Computed values

crystal, symmetry, functional, result
Zn4CdS2Se3, Imm2, r2SCAN+rVV10, cell volume (20 atoms) 444.7 Å³; volume per atom 22.24 Å³
Lu2AsBi, P4/nmm, r2SCAN, cell volume 240.5 Å³; number of atoms in the cell 8